formula	symmetry	method	result
O$_{6}$Pb$_{2}$SbY	C2/m, no. 12	DFT (r2SCAN)	shear modulus μ 47.2 GPa; elastic modulus (E) 127 GPa; ν 0.35; mass density 8.35 g/cm3; bulk modulus 139 GPa; A$_{U}$ 2.0
GaI$_{5}$K$_{2}$	I4mm, no. 107	hybrid DFT (HSE06)	calculated band gap E$_{g}$ 2.1 eV